Simulation summary

Hf₂CN₄ (space group P3̄m1), (0001)-plane biaxial strain: +3%, cell clamped out of plane | r²SCAN0 | calculated E_gap: 4.33 eV
KBiO₃ (potassium bismuthate) (space group Pn3̄), (100) facet | r2SCAN meta-GGA | specific surface energy: 0.65 J/m^2